First-principles data

KTl2NpF8 (I-4m2) by DFT-r2SCAN => electron mass (in the ab plane) 9.5 m_e
Cs5CuPoO2 (P4/mmm) by r2SCAN+rVV10 => electron mass (in the ab plane) 0.75 m_e, electron mass (along c) 0.39 m_e
AgInTeSe (Cc) by r2SCAN+rVV10 => electron mass (at 15° from the normal to the ab plane) 0.065 m_e, electron mass (along b) 0.078 m_e, electron mass (at 15° from a) 0.079 m_e
MgCoAs2O7 (P21/c) by r2SCAN+U => electron mass (at 8° from the normal to the ab plane) 0.41 m_e, electron mass (at 8° from a) 0.44 m_e, electron mass (along b) 0.53 m_e
KGa(CO3)2 (R-3) by DFT-r2SCAN => electron mass (in the ab plane) 0.79 m_e, electron mass (along c) 3.1 m_e
Na5Pr4Si4O16F (I-4) by DFT-r2SCAN => electron mass (in the ab plane) 0.52 m_e, electron mass (along c) 0.57 m_e
Hg3ZrSe2Br6 (P21/c) by r2SCAN+rVV10 => electron mass (at 15° from the normal to the ab plane) 0.76 m_e, electron mass (along b) 0.97 m_e, electron mass (at 15° from a) 1.5 m_e
InSbO3 (R3m) by DFT-r2SCAN => electron mass (in the ab plane) 0.45 m_e, electron mass (along c) 0.60 m_e